DFT results

| compound | symmetry | case | functional | remark | result |
|---|---|---|---|---|---|
| Ag2CdSnSe3S | Cm | interstitial H | HSE06 | - | (+1/0) charge transition level above the VBM 0.81 eV; (+1/0) charge transition level below the CBM 0.01 eV |
| BiCa₂O₆V | Cmc2₁ | substitutional La impurity at the Ca site | HSE06 | - | (+1/0) charge transition level above the VBM 2.84 eV; (+1/0) charge transition level below the CBM 1.36 eV |
| ordered AlSb₀.₂₅As₀.₇₅ | P4̄3m | Sb-on-Al antisite defect | HSE06 | - | (+2/+1) charge transition level above the VBM 0.74 eV; (+2/+1) charge transition level below the CBM 0.61 eV; (+1/0) charge transition level above the VBM 1.09 eV; (+1/0) charge transition level below the CBM 0.27 eV |
| α-quartz SiO2 | P3221 | As on Si's site next to C on O's site | PBE0 | As_Si–C_O(-3) has rearranged away from the named sites; the host may rearrange around As_Si–C_O(-3); As_Si–C_O(-3) may not be converged; As_Si–C_O can rearrange into a lower defect | (-1/-3) charge transition level above the VBM 7.35 eV |
| Al₄P₆S₁₈ | C2 | S monovacancy, on the 4c site with fractional coordinates (0.08, 0.02, 0.76) | DD-RSH-CAM | - | (+2/+1) charge transition level above the VBM 0.18 eV; (+2/+1) charge transition level below the CBM 3.52 eV; (+1/0) charge transition level above the VBM 0.62 eV; (+1/0) charge transition level below the CBM 3.09 eV |
| AgInTe₄Zn₂ | I4̄2m | In monovacancy | r²SCAN+rVV10 with HSE06 band edges | further charges may be stable | (+1/0) charge transition level above the VBM 0.01 eV; (+1/0) charge transition level below the CBM 1.52 eV; (-2/-3) charge transition level above the VBM 1.11 eV; (-2/-3) charge transition level below the CBM 0.42 eV |
| HfO2 | Pca21 | La on Hf's site next to Sc on Hf's site | PBE0 | the host may rearrange around La_Hf–Sc_Hf(0) | (0/-2) charge transition level above the VBM 1.71 eV |
| HgS₃Zn₂ | Fdd2 | substitutional vanadium impurity at the Zn site, Wyckoff site 8a, x = 0, y = 0, z = 1.0 | r²SCAN with HSE06 band edges | - | (+3/+2) charge transition level above the VBM 0.18 eV; (+3/+2) charge transition level below the CBM 1.92 eV; (+2/+1) charge transition level above the VBM 0.33 eV; (+2/+1) charge transition level below the CBM 1.77 eV; (+1/0) charge transition level above the VBM 1.85 eV; (+1/0) charge transition level below the CBM 0.25 eV |
| orthorhombic O₁₂Sc₂W₃ | - | O monovacancy, 8d site (0.24, 0.32, 0.49) | HSE06 | - | (+2/+1) charge transition level above the VBM 3.54 eV; (+2/+1) charge transition level below the CBM 2.21 eV; (+1/0) charge transition level above the VBM 3.74 eV; (+1/0) charge transition level below the CBM 2.01 eV |
| MgCdSe2 | P-4m2 | Li on Cd's site | r²SCAN+rVV10 with HSE06 band edges | further charges may be stable | (0/-1) charge transition level above the VBM 0.61 eV; (0/-1) charge transition level below the CBM 1.88 eV |
| Au₂BaO₄ | I4₁/a | substitutional Cl impurity at the O site | HSE06 | - | (+1/0) charge transition level above the VBM 2.29 eV; (+1/0) charge transition level below the CBM 0.81 eV |
| CuPt-ordered Ga₀.₅Al₀.₅As | - | H interstitial defect | r²SCAN with HSE06 band edges | - | (+1/-1) charge transition level above the VBM 0.82 eV; (+1/-1) charge transition level below the CBM 0.90 eV |
| Ba₂F₂O₉Ti₄ | C2/m | Ti monovacancy, 4i site at (0.17, 0, 0.23) | HSE06 | - | (+2/+1) charge transition level above the VBM 0.99 eV; (+2/+1) charge transition level below the CBM 3.13 eV; (+1/0) charge transition level above the VBM 1.32 eV; (+1/0) charge transition level below the CBM 2.80 eV; (0/-1) charge transition level above the VBM 1.44 eV; (0/-1) charge transition level below the CBM 2.68 eV |
| O₈ScSe₂V | P2₁/c | interstitial O | HSE06 | further charges may be stable | (0/-2) charge transition level above the VBM 3.08 eV; (0/-2) charge transition level below the CBM 0.87 eV |
| NdSF | P4/nmm | interstitial F | r²SCAN with HSE06 band edges | 4f levels left out | (+1/-1) charge transition level above the VBM 1.64 eV; (+1/-1) charge transition level below the CBM 0.52 eV |
| Al₂Cu₃GaSe₆ | C2 | Cu-on-Ga antisite defect | HSE06 | - | (-1/-2) charge transition level above the VBM 0.91 eV; (-1/-2) charge transition level below the CBM 1.00 eV |